Crystal	Space group	Functional	Remark	Result
tetragonal NaTi2CSb	No. 123	GGA-PBEsol	-	cell volume V (5 atoms) 80.33 Å³
rhombohedral LaTiP2	No. 166	PET-OMAD-S (machine-learned potential)	-	unit cell volume (hexagonal axes, Z = 3) 238.1 Å³
hexagonal LiSrP	No. 187	GAM	-	unit cell volume 68.93 Å³; number of formula units Z 1
monoclinic Mg4NiRh	No. 10	HSE	-	cell volume V (Z = 1) 101.5 Å³; volume per atom 16.92 Å³
Mg4SSe2Te	C2	BLYP	-	unit cell volume (16 atoms) 455.1 Å³; volume per atom 28.45 Å³
hexagonal WMoN2	No. 187	GGA-PBEsol	-	unit-cell volume 40.00 Å³; number of formula units Z 1
tetragonal TaIrGe	No. 129	PET-MAD-S 1.6 (machine-learned potential)	-	cell volume (Z = 2) 113.8 Å³; volume per atom 18.97 Å³
Re3Mn	P63/mmc	r²SCAN	-	volume of the conventional unit cell (8 atoms) 113.2 Å³
orthorhombic TiPt3Al5	No. 44	PET-OMAD-S (machine-learned potential)	-	unit-cell volume (18 atoms) 311.5 Å³
tetragonal Mg2CdZnSe4	No. 115	r²SCAN	-	volume of the conventional unit cell 207.8 Å³; number of formula units Z 1
orthorhombic Dy2TeSe2	No. 71	HSE	-	conventional cell volume 320.6 Å³; number of atoms in the cell 10
BaNiGe	P213	r²SCAN	-	volume of the unit cell (12 atoms) 283.0 Å³
rhombohedral CsGeBr3	R3m	vdW-DF2	-	cell volume (hexagonal axes, 15 atoms) 588.6 Å³
rhombohedral PtS2	No. 166	DFT-LDA	-	unit-cell volume (hexagonal axes, 9 atoms) 191.4 Å³
cubic Mn3Al2Si3O12	No. 230	HSE06+D3	D3 may have made this false	unit cell volume (160 atoms) 1528 Å³
rhombohedral TlLaCdSe3	No. 160	r²SCAN	-	cell volume V (hexagonal axes) 563.4 Å³; number of atoms in the cell 18